Computed values

compound; symmetry; theory; result
CaPtAl4Ge2; R-3m; BEEF-vdW; "cell volume V (hexagonal axes) 489.4 Å³; number of formula units Z 3; volume per atom 20.39 Å³"
RbB2F7; P2; r²SCAN+rVV10; "cell volume 154.5 Å³; number of atoms in the cell 10; volume per atom 15.45 Å³"
Au3HSe2O8; C2/m; DFT-r2SCAN; "volume of the conventional unit cell (Z = 2) 476.8 Å³; volume per atom 17.03 Å³"
Dy2GeI2; P-3m1; r²SCAN+rVV10; "unit cell volume (5 atoms) 161.2 Å³; volume per atom 32.24 Å³"
ruthenium (Ru); -; DFT-HSE06; "cell volume 26.43 Å³; number of atoms in the cell 2"
La3Mg4Cu4; Immm; DFT-r2SCAN; "conventional cell volume 497.4 Å³; number of atoms in the cell 22; volume per atom 22.61 Å³"
V2Cu3Ni3; Pmmm; DFT-PBEsol; cell volume (8 atoms) 92.11 Å³
La2HfZrO7; Cm; DFT-r2SCAN; volume of the unit cell (Z = 2) 399.2 Å³